Au3Ag2Bi3 [P63/mcm], neutral Ag-on-Au antisite, 32-atom cell, from the pure elements by r2SCAN-L (remark: doubtful: it includes the strain energy of another functional's geometry) -> defect formation enthalpy ΔHf 0.20 eV
Br4SnSr [C2/m] by r2SCAN+rVV10 shifted to the HSE06 gap -> absorption threshold for vertical transitions at α = 1 μm⁻¹ 3.40 eV, theoretical offset of the absorption onset above the band gap 0.23 eV, absorption threshold for vertical transitions at α = 10 μm⁻¹ 4.12 eV, direct optical absorption coefficient α at λ = 589 nm 0.00 per μm, limiting efficiency of a 0.5-micrometre-thick solar cell based on the direct absorption spectrum 1.6 %